DFT results

r²SCAN+D3(BJ)+SOC run on monoclinic C28H10F8Te4 (space group P21/c) finished: conventional cell volume (100 atoms) = 1237 Å³
PBE+D3(BJ) run on trigonal Sn3Hf3S6Te5Se (space group P31m) finished: conventional cell volume = 464.7 Å³, number of atoms in the cell = 18